Computed values

r2SCAN+rVV10 gives Cd19Se4Te15 (P3) a volume of the unit cell of 2581 Å³ and a number of formula units Z of 2.
DFT-LDA gives AsCsKNa (P-3m1) a volume of the unit cell (Z = 2) of 264.7 Å³.